crystal, symmetry, method, result
AgPdScZn, No. 216, WC, cell volume 259.6 Å³; number of formula units Z 4
Zr5As2Te4, R-3m, r2SCAN+D4, cell volume (hexagonal axes) 810.8 Å³; number of formula units Z 3
Sc5Al3N8, R-3m, DFT-PBEsol, cell volume (hexagonal axes) 484.1 Å³; number of formula units Z 3
AgF2Hg, No. 139, DFT-r2SCAN, cell volume (Z = 4) 258.2 Å³